Compound	Space group	Functional	Remark	E_form [eV/atom]
lead diselenide (PbSe2)	I4/mcm	r2SCAN+rVV10	-	-0.42
Ba2NbO3N	Cmcm	r²SCAN	-	-2.66
NiAlSi	P42/mmc	r²SCAN	-	-0.50
AuIrLaGe2	P4/nmm	r²SCAN	-	-0.80
Zr4CN	Cmmm	r²SCAN	-	-1.08
Sc3P	Cmcm	r²SCAN	-	-0.89
C4N5Se3	P-1	r2SCAN+D3(BJ)	-	0.46
BiTlK2Se3	P213	r2SCAN+rVV10	-	-0.89
Al2PdBa	Cmcm	r²SCAN	-	-0.64
Ca2Bi3	Immm	r²SCAN	-	-0.72
Al2ZnPt2	P-3m1	r²SCAN	-	-0.90
LaCaBa2Te4	P2/m	r2SCAN+rVV10	-	-1.97
Al4CON2	I-42m	r²SCAN	-	-1.51
Ra2Cu2O5	Pna21	r2SCAN+U+rVV10	-	-1.65
Zr2Y15N19	P4/mmm	r²SCAN	-	-1.82
ZnScO2	R-3m	r²SCAN	-	-2.60
PdK2S2	Cmc21	HSE	doubtful: it includes the strain energy of another functional's geometry	-1.02
SnPbCs4Ge2	I-4	r²SCAN	-	-0.35
Zn3Mn3As4O16	P21/c	r2SCAN+U	-	-1.68
Pd5Sn	R32	optB88-vdW	-	-0.31
GaNaS3	P21	r²SCAN	-	-0.84
In3RhY2	Pmm2	r²SCAN	-	-0.64
Cu4Ru2La3	C2/m	r2SCAN+SOC	doubtful: it includes the strain energy of another functional's geometry	-0.12
TlPdNd	P-62m	r²SCAN	-	-0.72
VMg2Ac3O9	P-3m1	r²SCAN	-	-3.30
NbBr3F6	P-1	r2SCAN+rVV10	-	-2.15
Ta2CSi	Pmc21	HSE	-	-0.22
InRuNi2C	P4/mmm	r²SCAN	-	-0.03
MoY2O6	Ccce	r2SCAN+rVV10	-	-3.24
PuY3K3Se8	R-3m	r2SCAN+rVV10	-	-1.94
K5AuAs2	R-3m	GGA-PBEsol	-	-0.41
Ga2Zn2CuLiSi6S6	C2/m	r2SCAN+rVV10	-	-0.60